crystal & space group & theory & magnetization [T] & spin polarization ratio at the Fermi level [%] \\
\hline
K$_{2}$PaNpTe$_{4}$ & P2/m & r2SCAN+rVV10 & 0.24 & 100 \\